DFT results

According to r2SCAN, ordered In0.8Al0.2P (Imm2) has a unit-cell volume of 491.9 Å³, a number of atoms in the cell of 20 and a volume per atom of 24.59 Å³.
According to r²SCAN+U, LiCoP2O7 (C2) has a volume of the unit cell of 227.9 Å³ and a number of atoms in the cell of 22.
According to PBE+D3, δ-Y2S3 (P21/m) has a volume of the conventional unit cell of 695.1 Å³ and a number of formula units Z of 6.
At the GFN1-xTB (tight binding) level, Ga4Al2P3As3 (P-4m2) shows a unit-cell volume (Z = 1) of 270.5 Å³.
At the PBEsol level, IrGe (Pnma) shows a volume of the unit cell of 123.4 Å³ and a number of formula units Z of 4.
At the r²SCAN+D3(BJ) level, SiH2ClI (Pna21) shows a unit cell volume of 957.1 Å³ and a number of atoms in the cell of 40.
According to SevenNet-0 (machine-learned potential), BaSiOSe2 (P212121) has a unit cell volume of 532.8 Å³, a number of formula units Z of 4 and a volume per atom of 26.64 Å³.
According to PBE, β′-NbRu has a unit cell volume (Z = 1) of 31.90 Å³.
According to r2SCAN, CoAgSn4 (C2/c) has a unit cell volume of 559.4 Å³ and a number of atoms in the cell of 24.
According to PBE, face-centered cubic Pd has a unit cell volume (4 atoms) of 61.26 Å³.
At the r2SCAN level, LiBC3 (Fmmm) shows a cell volume (Z = 16) of 689.6 Å³ and a volume per atom of 8.620 Å³.
According to LDA, AgBiSe2 (R3m) has a volume of the unit cell (hexagonal axes, Z = 3) of 345.4 Å³.
At the PBEsol level, Zn16SbSe15 (Cm) shows a conventional cell volume of 1450 Å³ and a number of atoms in the cell of 64.
At the r2SCAN level, Hf2Ti2O (P-3m1) shows a conventional cell volume (5 atoms) of 82.17 Å³.
According to MACE-MPA-0 (machine-learned potential), Sr2HfTiO6 (I4/m) has a conventional cell volume (20 atoms) of 261.7 Å³.
According to r2SCAN, La2Rh4GaSn3 (P-4m2) has a unit-cell volume (Z = 1) of 211.6 Å³.
According to r²SCAN+rVV10, MgMnBr6 (R-3) has a cell volume V (hexagonal axes, 24 atoms) of 613.0 Å³.
At the r2SCAN level, CaPdGa (Pbcm) shows a conventional cell volume (Z = 4) of 245.4 Å³.
At the r²SCAN+rVV10 level, TeO2 (Pna21) shows a unit-cell volume (12 atoms) of 177.8 Å³.
According to r2SCAN, La4AmN5 (I4) has a conventional cell volume of 363.6 Å³, a number of atoms in the cell of 20 and a volume per atom of 18.18 Å³.
At the PBEsol level, Ta6RhSb (P-4m2) shows a unit cell volume of 277.8 Å³ and a number of atoms in the cell of 16.
According to SevenNet-0 (machine-learned potential), Ti2Nb2C3N (R-3m) has a volume of the conventional unit cell (hexagonal axes, 24 atoms) of 257.3 Å³ and a volume per atom of 10.72 Å³.
According to PBEsol, AuGeAs2 (C2/m) has a cell volume V (Z = 2) of 156.3 Å³.
According to r²SCAN0, delta-TaN has a unit cell volume of 83.60 Å³ and a number of formula units Z of 4.
According to PBEsol, Ga4Sb3As (P-43m) has a conventional cell volume of 216.4 Å³ and a number of formula units Z of 1.
At the vdW-DF3-opt2 level, BaCaNi (P21/m) shows a unit-cell volume of 199.0 Å³, a number of formula units Z of 2 and a volume per atom of 33.17 Å³.
According to r2SCAN, PdAuAl (P-62m) has a cell volume (Z = 3) of 138.7 Å³.
According to LDA, SnSi2Ge3 (I-4m2) has a unit-cell volume (Z = 2) of 271.2 Å³.
At the optB88-vdW level, Tl2ClI (Amm2) shows a unit cell volume of 293.4 Å³, a number of formula units Z of 2 and a volume per atom of 36.68 Å³.
According to r2SCAN, PbBi2V2MoO12 (P-4) has a volume of the conventional unit cell of 245.9 Å³ and a number of formula units Z of 1.
At the r2SCAN level, BaPd3F9 (C2221) shows a cell volume of 827.3 Å³ and a number of formula units Z of 4.
According to r²SCAN+U, MnSb2O6 (P-31m) has a unit cell volume of 110.0 Å³ and a number of atoms in the cell of 9.